Calculated properties

crystal; symmetry; theory; result
Ba4 Pd1 Pt1; C2/m, monoclinic; r2SCAN+rVV10; "C11 18.9 GPa; C12 6.0 GPa; C13 13.1 GPa; C22 33.9 GPa; C23 12.2 GPa; C33 22.8 GPa"
C2 In3 Ti9; P-3m1, trigonal; DFT (r2SCAN); "worst-axis resistivity scaling figure of merit ρ_0 × λ 31.2 ×10⁻¹⁶ Ω m²; spin polarization of the current -48 %"